Computed values

Crystal & Symmetry & Case & Method & Remark & Result \\
\hline
glassy Hf0.73Lu0.27O1.865 & - & - & r²SCAN+rVV10 & a learned potential made the glass; this method failed its lab check; its conductivities tend to be low & Allen-Feldman thermal conductivity at 300 K 0.792 W/(m K); thermal diffusivity at 300 K 0.321 mm²/s \\
LaFe & R-3m, no. 166 & - & r²SCAN+rVV10 & - & width of hyperbolic range 0.00 eV; mean interband ε2 from 800 to 2500 nm 43 \\
LiNbRuSi & F-43m, no. 216 & - & DFT (PBEsol) & without LO-TO splitting & highest zone-center phonon frequency 470 cm-1 \\
Sc2Co17 & R-3m, no. 166 & - & r²SCAN+SOC & - & spin magnetisation 1.44 T \\
NaLuTe2 & P63/mmc, no. 194 & - & DFT (PBEsol) & - & elastic Debye temperature 168.8 K \\
Cu2HgGeS3Se & Cm & (010) surface, 11.7 Å film & TM & - & surface ionization energy 5.47 eV \\
VNiSb2 & Pnma, no. 62 & - & DFT (r2SCAN) & - & net magnetic moment 0.00 μB/atom \\
MgZn2S3 & Imm2, no. 44 & Zn on the Mg site, under the most favorable growth conditions for the defect & r²SCAN with HSE06 band edges & - & formation energy with Fermi level in mid gap -0.06 eV \\